| Formula | Space group | Functional | Result |
|---|---|---|---|
| W2IrRh3Al2 | Cmcm | PET-OMAD-S (machine-learned potential) | volume of the conventional unit cell 443.3 Å³; number of formula units Z 4; volume per atom 13.85 Å³ |
| YbPtInGa | Pnma | r²SCAN | volume of the conventional unit cell 324.8 Å³; number of atoms in the cell 16 |
| In2Ti4N5 | P-3m1 | r²SCAN | cell volume V 136.2 Å³; number of formula units Z 1 |
| Cu2CaSnSe4 | I-42m | PBE+D3(BJ) | conventional cell volume (Z = 2) 409.2 Å³; volume per atom 25.58 Å³ |
| Tl-1201 (Sr2CuTlO5) | - | GGA-PBE | conventional cell volume (Z = 1) 127.6 Å³ |
| NiAlF6 | P-1 | r2SCAN+U | unit cell volume (8 atoms) 84.48 Å³ |
| Cd3Ga3Sb3SeS2 | Cm | BEEF-vdW | conventional cell volume (24 atoms) 703.2 Å³ |
| Y2PTe | P63/mmc | GGA-PBEsol | volume of the conventional unit cell 199.7 Å³; number of atoms in the cell 8 |